First-principles data

## tetragonal Ru2CoAl3(100) slab (space group P4/nmm, #129), 10.4 Å thick layer
HISS results
work function: 4.8 eV

## hexagonal TaFeB(10-10) slab (space group P-62m, #189), outermost layer a half-occupied layer of Fe, subsurface B
r2SCAN results
work function: 4.5 eV

## tetragonal Sr2CaAg2(100) slab (space group P4/mbm, #127), outermost layer Ag, subsurface Sr
r2SCAN results
work function: 2.7 eV

## monoclinic Co6Al19(11-1) slab (space group C2/m, #12), non-spin-polarized
r2SCAN results
work function: 4.2 eV

## AlB2-type HfB2(0001) slab (space group P6/mmm, #191), outermost layer 2 B, subsurface Hf
r2SCAN results
work function: 6.2 eV
lab value: HfB2 (P6/mmm): work function 3.83 eV

## tetragonal ZrS(101) slab (space group I41md, #109), outermost layer S, subsurface Zr
r2SCAN results
work function: 4.2 eV

## tetragonal Ta3WMo2(101) slab (space group P4/mmm, #123), 6.1 Å thick layer
r2SCAN+SOC results
work function: 3.9 eV

## tetragonal ScGeTe(100) slab (space group P4/nmm, #129), 17.2 Å thick layer
v2-sregTM results
work function: 4.6 eV

## orthorhombic Dy2CuGe6(001) slab (space group Amm2, #38), outermost layer Dy, subsurface Ge
r2SCAN results
work function: 2.5 eV

## MgNi2Sb (space group Fm-3m), (100) surface, ending in 2 Ni over MgSb
r2SCAN results
work function: 4.7 eV

## Sc2Pt2In (space group P4/mbm), (110) surface, ending in half a plane of In over Sc
r2SCAN results
work function: 4.1 eV

## tetragonal Sc2CoIn(001) slab (space group P4/mmm, #123), outermost layer Sc, subsurface Co
r2SCAN results
work function: 3.4 eV